Computed values

1. CaSn2I6 (R-3m, #166): r2SCAN+rVV10 hole eff. mass (ab plane) 3.2 m0, m_h* along c 4.2 m0
2. Na3LaP2 (P-3m1, #164): r²SCAN hole eff. mass (ab plane) 2.0 m0, m_h* along c 0.39 m0
3. AlNb3(PO4)6 (R3, #146): r²SCAN hole eff. mass (ab plane) 7.2 m0, m_h* along c 14 m0
4. Sr3MgSb2O9 (P-3m1): r²SCAN hole eff. mass (ab plane) 1.8 m0, m_h* along c 2.1 m0
5. Ac2P3N7 (C2/c): r²SCAN hole mass 7° off [101] 1.2 m0, m_h* along b 3.6 m0, hole mass 7° off [10−1] 4.9 m0
6. BiZnF5 (C2/c, #15): r²SCAN hole effective mass along a* 0.52 m0, m_h* along c 2.4 m0, m_h* along b 24 m0
7. Tl3SeF (P21/m): r2SCAN+rVV10 effective mass of holes at 19° to the a-axis 0.26 m0, m_h* along b 0.47 m0, m_h* (19° from c*) 0.69 m0
8. CsRb(O2)2 (C2/m): r²SCAN hole mass 5° off [10−1] 3.0 m0, m_h* along b 4.8 m0, hole mass 5° off [101] 10 m0
9. Ca4MnN4 (P-1, #2): r²SCAN hole mass 28° off [10−1] 14 m0, hole mass 13° off [1−11] 24 m0, effective hole mass along a direction 13 degrees from the crystallographic b axis 34 m0
10. PSe3Cl (P2_1, #4): r2SCAN+rVV10 hole mass 3° off [101] 0.97 m0, m_h* along b 1.7 m0, hole mass 4° off [10−1] 4.0 m0
11. PrSiP3 (Pna2_1, #33): r²SCAN m_h* (∥ a) 0.37 m0, m_h* along c 0.79 m0, m_h* along b 1.2 m0
12. Cs2PuTa3O12 (R-3m): r²SCAN hole eff. mass (ab plane) 1.9 m0, m_h* along c 34 m0
13. Ba2SrZr2O7 (I4/mmm): r²SCAN hole eff. mass (ab plane) 4.0 m0, m_h* along c 3.6 m0
14. CsSbCl4F2 (P4_2/m, #84): r2SCAN+rVV10 hole eff. mass (ab plane) 3.3 m0
15. Na3La2NpSe6 (C2/m, #12): r2SCAN+rVV10 m_h* along b 5.7 m0, m_h* (∥ a) 12 m0
16. Sr2Re6S11 (R-3c): r²SCAN hole eff. mass (ab plane) 1.2 m0, m_h* along c 1.3 m0
17. Y2ZrSe5 (Cmcm, #63): r2SCAN+rVV10 m_h* along c 0.23 m0, m_h* along b 1.1 m0, m_h* (∥ a) 3.7 m0
18. Rb2PbHfTe4 (P2/m): r2SCAN+rVV10 effective mass of holes at 3° to the a-axis 0.26 m0, m_h* along b 0.46 m0, m_h* (3° from c*) 3.5 m0
19. C10H18N2O7 (Pc): r2SCAN+rVV10 m_h* along b 2.9 m0, effective hole mass along a direction tilted 25° from the normal to the b–c plane 24 m0
20. RbKZn2P2 (P-3m1, #164): r2SCAN+rVV10 hole eff. mass (ab plane) 0.31 m0, m_h* along c 8.5 m0
21. GdCrOS2 (C2/m, #12): r²SCAN m_h* along b 0.28 m0, hole effective mass along a* 0.35 m0, m_h* along c 6.5 m0
22. Cs2Ce2HfS6 (C2/m): r2SCAN+rVV10 m_h* along b 28 m0, m_h* (∥ a) 34 m0
23. BaLaAuTe3 (Pnma, #62): r2SCAN+rVV10 m_h* along b 0.24 m0, m_h* along c 0.92 m0, m_h* (∥ a) 0.96 m0
24. Rb3Ca2Cl2F5 (I4/mmm, #139): r²SCAN hole eff. mass (ab plane) 2.1 m0
25. RbP2IO8 (C2/m): r²SCAN m_h* along b 1.4 m0, m_h* (∥ a) 3.1 m0
26. C19H20O4 (P1, #1): r2SCAN+rVV10 effective mass of holes at 7° to the a-axis 5.8 m0, m_h* (11° from c*) 13 m0, effective mass of holes at 5° to the ac-plane normal 39 m0
27. CsLiPb2Br6 (R3, #146): r2SCAN+rVV10 hole eff. mass (ab plane) 0.76 m0, m_h* along c 0.56 m0
28. Cu3NiBr8 (C2/m, #12): r2SCAN+U+rVV10 m_h* along c 2.1 m0, m_h* along b 2.5 m0, hole effective mass along a* 25 m0
29. KTlAgCl6 (C2, #5): r2SCAN+rVV10 m_h* along b 5.0 m0, m_h* (10° from c*) 33 m0, effective mass of holes at 10° to the a-axis 43 m0
30. RbAcS2 (R-3m, #166): r2SCAN+rVV10 hole eff. mass (ab plane) 2.0 m0, m_h* along c 5.0 m0
31. Ca2TmBiO6 (R3, #146): r²SCAN hole eff. mass (ab plane) 5.7 m0, m_h* along c 6.4 m0
32. Ba2Mn(AsO4)2 (P-1): r2SCAN+U hole mass 8° off [1−10] 14 m0